DFT results

HSE06 gives NiBaCl6 [R-3m, no. 166] a formation energy from the elements of -1.3 eV/atom.
r2SCAN gives Hf2Co3Al [P63/mmc] a formation energy from the elements of -0.4 eV/atom.
r2SCAN+SOC predicts that ScLi3As2 [P-3m1, no. 164] has a formation energy from the elements of -1.1 eV/atom.
N12 gives VTa2Si2Ge [Cmmm, no. 65] a formation energy from the elements of -0.4 eV/atom.
LDA predicts that AlCd4Ca5 [P4/mmm, no. 123] (remark: doubtful: it includes the strain energy of another functional's geometry) has a formation energy from the elements of -0.3 eV/atom.
AM05 gives BiSbOS2 [Cmc2_1, no. 36] (remark: doubtful: it includes the strain energy of another functional's geometry) a formation energy from the elements of -0.5 eV/atom.
HSE06 predicts that MnN2S2 [P-3m1, no. 164] (remark: doubtful: it includes the strain energy of another functional's geometry) has a formation energy from the elements of -0.3 eV/atom.
HSE06 gives Ti3ZnLa2O10 [I-4m2, no. 119] a formation energy from the elements of -3.2 eV/atom.
vdW-DF2 predicts that KIn(TeO3)2 [Pnma] has a formation energy from the elements of -1.5 eV/atom.
As measured, MnS (Fm-3m) has a formation enthalpy of -51.01 kcal/mol (α, 298 K, calorimetry). r2SCAN gives alpha-MnS [Fm-3m] a formation energy from the elements of -1.1 eV/atom.
HSE06 predicts that ReBaO3 [Pnnm, no. 58] has a formation energy from the elements of -2.2 eV/atom.
MACE-MPA-0 (machine-learned potential) predicts that MnNi3Pd [I4mm] has a formation energy from the elements of 0.0 eV/atom.
HSE06 gives In2Sb [P6_3/mmc, no. 194] a formation energy from the elements of 0.0 eV/atom.
Measurements on BeI2 (phase not stated) find a formation enthalpy of -192.5 kJ/mol (298.15 K). vdW-DF3-opt2 gives beta-BeI2 a formation energy from the elements of -0.6 eV/atom.
r2SCAN gives WTaNaKO6 [R3m, no. 160] a formation energy from the elements of -2.6 eV/atom.
LDA predicts that Ti2Ta3 [I4/mmm, no. 139] (remark: doubtful: it includes the strain energy of another functional's geometry) has a formation energy from the elements of 0.1 eV/atom.
rev-vdW-DF2 predicts that MnMo3Se8 [R-3m, no. 166] has a formation energy from the elements of -0.4 eV/atom.
LDA predicts that Ni7Rh [Fm-3m, no. 225] (remark: doubtful: it includes the strain energy of another functional's geometry) has a formation energy from the elements of 0.1 eV/atom.
r2SCAN gives Sn3RhLa [P2/m, no. 10] a formation energy from the elements of -0.7 eV/atom.
r2SCAN gives Y5O10Te2Cl3 [C2/m, no. 12] a formation energy from the elements of -2.9 eV/atom.
r2SCAN gives CuMnSi2P4 [I-4, no. 82] a formation energy from the elements of -0.3 eV/atom.
PBEsol gives FeTaAs [P-62m, no. 189] a formation energy from the elements of -0.4 eV/atom.
rMS-RPBEl predicts that Ti4Ru2NiAl9 [P4mm] (remark: doubtful: it includes the strain energy of another functional's geometry) has a formation energy from the elements of -0.4 eV/atom.
r2SCAN gives Mo2Ti6N7 [P4/mmm, no. 123] a formation energy from the elements of -1.6 eV/atom.